Computed values

Formula, Symmetry, Case, Functional, Result
Ti₄Sn, P2₁/m, "double counting: fixed, bands: pbesol, kelvin: 600", "PBEsol+DMFT at 600 K with a fixed double counting, paramagnetic", computed paramagnetic-phase band gap from dynamical mean-field theory 0.0 eV; DMFT mass enhancement 1/Z 1.35; DMFT electronic specific heat coefficient per formula unit 26.6 mJ/(mol K²); largest screened local moment along one axis from paramagnetic DMFT 0.39 Bohr magnetons; maximum root-mean-square z component of the instantaneous local moment in DMFT 1.71 Bohr magnetons
Mg₃Ga₂Se₆, R3, at 600 K, r2SCAN+rVV10, third-order force as a percentage of the second-order force for classical thermal displacements 28; percentage of the inverse lifetime of heat-carrying phonons due to four-phonon collisions 15; percentage contribution of tunneling to thermal conductivity 8
SrPt3Bi3, P63/m, -, r2SCAN+rVV10, DOS at E_F with SOC 0.76 per eV per atom
Y3FePt12, P4/mmm, -, r2SCAN, mean net atomic charge of Y from Bader analysis 1.80 e; mean net atomic charge of Fe from Bader analysis 1.06 e; mean net atomic charge of Pt from Bader analysis -0.54 e
Pt₇Cu, Fm3̄m, -, r2SCAN, intraband plasma frequency 7.14 eV; RMS Fermi velocity 4.85 ×10⁵ m/s; product of electrical resistivity ρ and carrier mean free path λ 5.19 ×10⁻¹⁶ Ω m²
Mn₆TeO₁₂, R3̄, -, r2SCAN, density 5.50 g/cm^3; decomposition energy (negative if stable) 72 meV atom⁻¹; E_coh per atom 4.76 eV per atom
Zr₅C₄O, R3̄m, -, r2SCAN, C11 442 GPa; C12 107 GPa; C13 119 GPa; C33 395 GPa; C44 146 GPa; C14 5.6 GPa
Mg₃MoO₆, R3, -, RS-DDH, "computed direct gap E_g,dir 4.653 eV"
Y₄Ir₇Sn₆, Im3̄m, 119Sn Mössbauer resonance, r2SCAN, isomer shift at Sn nuclei (CaSnO₃ or SnO₂ standard) 1.51 mm/s; Mössbauer quadrupole splitting of tin -0.06 mm/s; EFG V_zz (Sn) 0.74 ×10²¹ V/m²; (V_xx − V_yy)/V_zz at the Sn site 0.00
K₂UO₂I₄, C2/m, -, r2SCAN+rVV10, E_above_hull 83 meV atom⁻¹; E_coh per atom 4.07 eV per atom; density 4.58 g/cm^3; DFT+SOC formation energy -1.924 eV per atom
Zr₂Co₃Cu₄, Fmmm, -, r2SCAN, Zr 4d projected DOS at the Fermi level (states/eV per Zr atom) 0.79; Co 3d projected DOS at the Fermi level (states/eV per Co atom) 0.65; Cu 3d projected DOS at the Fermi level (states/eV per Cu atom) 0.093
Ti₄VRu₃, Pmmm, -, r2SCAN, formation energy per atom -0.65 eV per atom